Computed values

[r²SCAN+rVV10] K₂CrHf₂Se₆ (space group C2/m, #12): energy above hull = 3 meV/atom, cohesive energy = 4.61 eV/atom, density = 5.40 g/cm³, formation energy with spin-orbit coupling = -1.414 eV/atom
[a dielectric-dependent hybrid + spin-orbit coupling] β-Al0.75In0.5Ga0.75O3/β-Ga2O3 on β-Ga2O3(001) (remark: this method failed a lab check: barrier for holes): hole barrier from the first layer into the second = 0.112 eV